Calculated properties

Pt5Se4 in P21/c
functional: r²SCAN
average phonon frequency of the Pt atoms: 129 cm-1
average phonon frequency of the Se atoms: 195 cm-1

AgRu2(P2O7)2 in P-1
functional: r²SCAN
average phonon frequency of the Ag atoms: 65 cm-1
average phonon frequency of the Ru atoms: 259 cm-1
average phonon frequency of the P atoms: 620 cm-1
average phonon frequency of the O atoms: 519 cm-1

AgNbS3 in Cmcm
functional: r²SCAN
average phonon frequency of the Ag atoms: 75 cm-1
average phonon frequency of the Nb atoms: 207 cm-1
average phonon frequency of the S atoms: 273 cm-1

LaAl3(BO3)4 in R32
functional: r²SCAN
average phonon frequency of the La atoms: 139 cm-1
average phonon frequency of the Al atoms: 407 cm-1
average phonon frequency of the B atoms: 911 cm-1
average phonon frequency of the O atoms: 542 cm-1

As2BaGeO8 in C2/m
functional: r²SCAN
average phonon frequency of the Ba atoms: 87 cm-1
average phonon frequency of the Ge atoms: 281 cm-1
average phonon frequency of the As atoms: 336 cm-1
average phonon frequency of the O atoms: 477 cm-1

MgSeO3·6H2O in R3
functional: r2SCAN+rVV10
average phonon frequency of the Mg atoms: 315 cm-1
average phonon frequency of the H atoms: 1676 cm-1
average phonon frequency of the Se atoms: 238 cm-1
average phonon frequency of the O atoms: 408 cm-1

1T-HfSe2 in P-3m1
functional: r2SCAN+rVV10
average phonon frequency of the Hf atoms: 108 cm-1
average phonon frequency of the Se atoms: 157 cm-1

Ba2YInO5 in Cmc21
functional: r²SCAN
average phonon frequency of the Ba atoms: 107 cm-1
average phonon frequency of the Y atoms: 184 cm-1
average phonon frequency of the In atoms: 162 cm-1
average phonon frequency of the O atoms: 347 cm-1

O8RuSr4Ti in Cmmm
functional: r²SCAN
average phonon frequency of the Sr atoms: 135 cm-1
average phonon frequency of the Ti atoms: 307 cm-1
average phonon frequency of the Ru atoms: 267 cm-1
average phonon frequency of the O atoms: 374 cm-1

Mg2O8V3 in C2/m
functional: r2SCAN+U
average phonon frequency of the Mg atoms: 273 cm-1
average phonon frequency of the V atoms: 309 cm-1
average phonon frequency of the O atoms: 459 cm-1

Pd17Se15 in Pm-3m
functional: r²SCAN
average phonon frequency of the Pd atoms: 126 cm-1
average phonon frequency of the Se atoms: 172 cm-1

Ag3P2O7 in Imma
functional: r²SCAN
average phonon frequency of the Ag atoms: 105 cm-1
average phonon frequency of the P atoms: 606 cm-1
average phonon frequency of the O atoms: 484 cm-1